First-principles data

## Pt6ZrHf (space group P63/mmc, no. 194)
r²SCAN results
remark: metallic, and in good metals electrons carry most of the heat
B/G ratio: 2.22
longitudinal acoustic velocity: 4.62 km/s
shear-wave speed c_s: 2.45 km/s
v_m: 2.74 km/s
Debye temperature: 322 K
glass limit of κ_lat: 0.83 W/(m K)

## TiRu3Al2 (space group P4/mmm)
r²SCAN results
DOS near E_F (about ±0.2 eV): 0.637 states/eV per atom

## AlAuYLi (space group F-43m, no. 216)
MS-B86bl results
remark: doubtful: the gap is so narrow that the bands may be inverted
CBM effective mass: 0.51 mₑ

## MgMnCr4Se8 (space group F-43m)
r²SCAN results
Mg-projected ⟨ω_ph⟩: 253 cm⁻¹
Mn-projected ⟨ω_ph⟩: 165 cm⁻¹
Cr-projected ⟨ω_ph⟩: 224 cm⁻¹
Se-projected ⟨ω_ph⟩: 155 cm⁻¹

## Cu2SrBa3Se4 (space group P3, no. 143)
r²SCAN results
cell volume per atom: 30 Å³ per atom

## (001) SnPt5Si surface (space group P4/mmm, no. 123), half a layer of PtSn termination above 2 Pt
r²SCAN results
average surface stress (f_xx + f_yy)/2 (positive in tension): 2.7 N/m

## MgV2Si21O48 (space group C2)
r²SCAN+rVV10 results
calculated bandgap energy: 2.6 eV

## CaCoRh4P2 (space group Immm)
PET-OMat-S (machine-learned potential) results
min. optical phonon freq. at Γ (imag. as negative): 90.69 cm⁻¹